Computed values

cubic CuSnZr6 [Pm-3] by DFT-PBEsol => volume of the unit cell 162.8 Å³, number of formula units Z 1